First-principles data

Formula & Space group & System & Functional & Result \\
\hline
Ca2MnPt3Ge4 & P-4m2 & (001) surface, ending in Pt over 2 Ge & DFT (r2SCAN) & vacuum work function 4.77 eV \\
film of BeTe(110) on SrZnF$_{4}$(001), coincidence cell 2 & - & - & r2SCAN+rVV10 & work of separation 0.949 J m-2; shortest interatomic distance across the interface 1.54 angstrom; interface dipole barrier 0.613 eV \\
In$_{2}$Au$_{8}$Ca & C2/m, No. 12 & - & DFT (r2SCAN) & formation energy from the elements -0.28 eV per atom \\
Co$_{2}$K$_{3}$F$_{7}$ (100) surface & C2, No. 5 & F-terminated, with K beneath, from the bulk band edges & hybrid DFT (HSE06) & surface IP 5.24 eV \\